Simulation summary

| crystal | space group | method | result |
|---|---|---|---|
| monoclinic BaNi2Sb2 | P21/m, #11 | r²SCAN | electrons per atom (filled shells, Ba 5p) 6.0; band centre from the Fermi level (filled shells, Ba 5p) -13.33 eV; electrons per atom (filled shells, Ni 3d) 9.0; band centre from the Fermi level (filled shells, Ni 3d) -1.62 eV; electrons per atom (filled shells, Sb 5s) 1.7; band centre from the Fermi level (filled shells, Sb 5s) -9.63 eV |
| triclinic Rb2GeOSe2 | P-1, #2 | r2SCAN+rVV10 | energy above hull 0.0 meV/atom; cohesive energy 3.70 eV/atom; density 3.83 g/cm³ |